crystal; symmetry; functional; r2SCAN-calculated gap in the absence of spin-orbit effects [eV]
Ac2HfO2N2; I4/mmm; r2SCAN meta-GGA; 1.41